DFT results

Within optB88-vdW, MgLaCu2 (Fm-3m) is found to have a lowest optical-branch frequency at the BZ center (negative for an imaginary mode) of 49.66 cm^-1.

C6H4AgN3O3 (P-1) was studied in r²SCAN+rVV10, where its stiffness matrix element C11 equals 49.4 GPa, its stiffness matrix element C12 equals 19.9 GPa, its stiffness matrix element C13 equals 28.1 GPa, its stiffness matrix element C22 equals 56.1 GPa, its stiffness matrix element C23 equals 28.0 GPa and its stiffness matrix element C33 equals 44.6 GPa.